Simulation summary

At the r2SCAN+rVV10 level, Ba2IrN in P4/mmm shows an imaginary part of the dielectric constant due to interband transitions at 0.5 eV of 12, an imaginary part of the dielectric constant due to interband transitions at 0.75 eV of 22, an imaginary part of the dielectric constant due to interband transitions at 1 eV of 7.7, an imaginary part of the dielectric constant due to interband transitions at 1.25 eV of 5.8, an imaginary part of the dielectric constant due to interband transitions at 1.5 eV of 6.3 and an imaginary part of the dielectric constant due to interband transitions at 2 eV of 13.